Simulation summary

compound  space group  method  result
YIrIn₅  No. 123  DFT (r2SCAN)  cell volume (7 atoms) 160.5 Å³; volume per atom 22.93 Å³
La₂Al₂TeSe₃  No. 6  PET-OMAD-S (machine-learned potential)  unit cell volume 199.1 Å³; number of atoms in the cell 8; volume per atom 24.89 Å³